First-principles data

| Crystal | Symmetry | Functional | Average Sn-site bond length (6 nearest neighbors) [Å] |
|---|---|---|---|
| MgSnSiO5 | Cc | r²SCAN | 2.053 |